First-principles data

| formula | space group | measured | functional | result |
|---|---|---|---|---|
| MnFeAlS4 | P4122 | - | r2SCAN meta-GGA | energy above the convex hull 35 meV per atom; crystal binding energy relative to isolated atoms 4.27 eV atom⁻¹; theoretical density 3.41 g/cm3 |
| K4Ba2GeP4 | No. 9 | - | r2SCAN+rVV10 | energy above the convex hull 0.0 meV per atom; crystal binding energy relative to isolated atoms 3.17 eV atom⁻¹; theoretical density 3.06 g/cm3 |
| K3Ce2TiSe6 | No. 12 | - | r2SCAN+rVV10 | energy above the convex hull 44 meV per atom; crystal binding energy relative to isolated atoms 4.50 eV atom⁻¹; theoretical density 4.40 g/cm3 |
| Nb3Sb(PO4)6 | No. 7 | - | r2SCAN meta-GGA | energy above the convex hull 0.0 meV per atom; crystal binding energy relative to isolated atoms 5.72 eV atom⁻¹; theoretical density 3.38 g/cm3; DFT+SOC formation energy -2.478 eV atom⁻¹ |
| Al(OH)2Cl·2H2O | No. 15 | - | r2SCAN+rVV10 | energy above the convex hull 8 meV per atom; crystal binding energy relative to isolated atoms 4.08 eV atom⁻¹; theoretical density 1.81 g/cm3 |
| HgGa2O4 | Fd-3m | - | r2SCAN meta-GGA | energy above the convex hull 48 meV per atom; crystal binding energy relative to isolated atoms 4.06 eV atom⁻¹; theoretical density 8.17 g/cm3; DFT+SOC formation energy -1.559 eV atom⁻¹ |
| SnI2 | No. 12 | cohesive energy = 2.27 eV per atom (heats of formation), density = 5.21 g/cm³ (monoclinic), formation enthalpy = -34.4 kcal/mol (298 K) | r2SCAN+rVV10 | energy above the convex hull 0.0 meV per atom; crystal binding energy relative to isolated atoms 2.64 eV atom⁻¹; theoretical density 5.37 g/cm3; DFT+SOC formation energy -0.499 eV atom⁻¹ |
| Ba3Ga2O6 | I4/mmm | - | r2SCAN meta-GGA | energy above the convex hull 80 meV per atom; crystal binding energy relative to isolated atoms 5.16 eV atom⁻¹; theoretical density 6.33 g/cm3 |